First-principles data

- GaPSe2S2 [P1, #1]: r2SCAN and r2SCAN+rVV10 (remark: signs depend on the cell's orientation) ions' part of the Pockels coefficient (r41) -1.44 pm/V, ions' part of the Pockels coefficient (r52) -1.36 pm/V, ions' part of the Pockels coefficient (r63) -0.56 pm/V, ions' part of the Pockels coefficient (r51) 0.51 pm/V, ions' part of the Pockels coefficient (r13) 0.26 pm/V, ions' part of the Pockels coefficient (r11) -0.72 pm/V
- ZnMgSi2As4 [I-4, #82]: r2SCAN meta-GGA (remark: signs depend on the cell's orientation) ions' part of the Pockels coefficient (r63) 0.42 pm/V, ions' part of the Pockels coefficient (r41) 0.54 pm/V, ions' part of the Pockels coefficient (r13) -0.04 pm/V, ions' part of the Pockels coefficient (r51) 0.00 pm/V
- indium tantalate [Pnc2, #30]: r2SCAN meta-GGA (remark: signs depend on the cell's orientation) ions' part of the Pockels coefficient (r33) 6.41 pm/V, ions' part of the Pockels coefficient (r42) 4.22 pm/V, ions' part of the Pockels coefficient (r13) 2.52 pm/V, ions' part of the Pockels coefficient (r23) 2.19 pm/V, ions' part of the Pockels coefficient (r51) 1.61 pm/V
- TaAg3Se4 [P-43m, #215]: r2SCAN and r2SCAN+rVV10 (remark: signs depend on the cell's orientation) ions' part of the Pockels coefficient (r41) -0.19 pm/V
- SiNF [Pmn21, #31]: r2SCAN and r2SCAN+rVV10 (remark: signs depend on the cell's orientation) ions' part of the Pockels coefficient (r13) 0.61 pm/V, ions' part of the Pockels coefficient (r51) 0.38 pm/V, ions' part of the Pockels coefficient (r23) 0.25 pm/V, ions' part of the Pockels coefficient (r42) 0.00 pm/V
- Sn3(PO4)F3 [R3]: r2SCAN meta-GGA (remark: signs depend on the cell's orientation) ions' part of the Pockels coefficient (r51) -3.53 pm/V, ions' part of the Pockels coefficient (r11) 2.66 pm/V, ions' part of the Pockels coefficient (r33) -3.24 pm/V, ions' part of the Pockels coefficient (r41) -2.66 pm/V, ions' part of the Pockels coefficient (r13) 1.50 pm/V, ions' part of the Pockels coefficient (r22) -1.07 pm/V
- lutetium scandate [P63cm, #185]: r2SCAN meta-GGA (remark: signs depend on the cell's orientation) ions' part of the Pockels coefficient (r33) -1.72 pm/V, ions' part of the Pockels coefficient (r13) 0.49 pm/V, ions' part of the Pockels coefficient (r51) 0.46 pm/V
- potassium tetracyanocuprate(I) [R3c, #161]: r2SCAN meta-GGA (remark: signs depend on the cell's orientation) ions' part of the Pockels coefficient (r33) 0.86 pm/V, ions' part of the Pockels coefficient (r13) -0.71 pm/V, ions' part of the Pockels coefficient (r22) 1.00 pm/V, ions' part of the Pockels coefficient (r51) 0.58 pm/V
- lanthanum diphosphide [Cc, #9]: r2SCAN meta-GGA (remark: signs depend on the cell's orientation) ions' part of the Pockels coefficient (r11) -0.22 pm/V, ions' part of the Pockels coefficient (r33) -0.88 pm/V, ions' part of the Pockels coefficient (r42) -0.14 pm/V, ions' part of the Pockels coefficient (r62) 0.36 pm/V, ions' part of the Pockels coefficient (r23) -0.33 pm/V, ions' part of the Pockels coefficient (r21) 0.19 pm/V
- SnSr3Se4 [Pmm2, #25]: r2SCAN and r2SCAN+rVV10 (remark: signs depend on the cell's orientation) ions' part of the Pockels coefficient (r51) 62.5 pm/V, ions' part of the Pockels coefficient (r13) 4.01 pm/V, ions' part of the Pockels coefficient (r33) 15.9 pm/V, ions' part of the Pockels coefficient (r42) 0.93 pm/V, ions' part of the Pockels coefficient (r23) 0.28 pm/V
- La4As2O4S5 [P1, #1]: r2SCAN meta-GGA (remark: signs depend on the cell's orientation) ions' part of the Pockels coefficient (r11) -2.66 pm/V, ions' part of the Pockels coefficient (r13) -3.88 pm/V, ions' part of the Pockels coefficient (r22) -2.00 pm/V, ions' part of the Pockels coefficient (r51) -1.35 pm/V, ions' part of the Pockels coefficient (r63) 1.79 pm/V, ions' part of the Pockels coefficient (r23) 1.15 pm/V
- Ca4SbPO [I4mm, #107]: r2SCAN meta-GGA (remark: signs depend on the cell's orientation) ions' part of the Pockels coefficient (r13) 1.36 pm/V, ions' part of the Pockels coefficient (r33) -0.03 pm/V, ions' part of the Pockels coefficient (r51) 0.00 pm/V
- ordered In0.875Ga0.125P [F-43m, #216]: r2SCAN and r2SCAN+rVV10 (remark: signs depend on the cell's orientation) ions' part of the Pockels coefficient (r41) -0.76 pm/V
- Na3YC3O9 [Ama2, #40]: r2SCAN meta-GGA (remark: signs depend on the cell's orientation) ions' part of the Pockels coefficient (r33) -2.41 pm/V, ions' part of the Pockels coefficient (r13) -0.04 pm/V, ions' part of the Pockels coefficient (r51) -0.10 pm/V, ions' part of the Pockels coefficient (r42) -0.53 pm/V, ions' part of the Pockels coefficient (r23) -0.51 pm/V
- Sr4SbAsO [I4mm, #107]: r2SCAN and r2SCAN+rVV10 (remark: signs depend on the cell's orientation) ions' part of the Pockels coefficient (r13) 1.20 pm/V, ions' part of the Pockels coefficient (r33) -0.65 pm/V, ions' part of the Pockels coefficient (r51) 0.71 pm/V
- selenium disulfide [C2, #5]: r2SCAN and r2SCAN+rVV10 (remark: signs depend on the cell's orientation) ions' part of the Pockels coefficient (r22) 2.54 pm/V, ions' part of the Pockels coefficient (r12) 0.04 pm/V, ions' part of the Pockels coefficient (r61) -0.46 pm/V, ions' part of the Pockels coefficient (r43) 0.79 pm/V, ions' part of the Pockels coefficient (r63) 0.78 pm/V, ions' part of the Pockels coefficient (r32) 0.44 pm/V